Computed values

compound	space group	functional	result
barium holmium beryllium oxide BaHo<sub>2</sub>BeO<sub>5</sub>	P4/mbm	r²SCAN	cell volume V 222.8 Å³; number of formula units Z 2
zinc indium titanium nitride ZnIn<sub>2</sub>TiN<sub>4</sub>	Pmn2<sub>1</sub>	HSE	cell volume V 218.4 Å³; number of atoms in the cell 16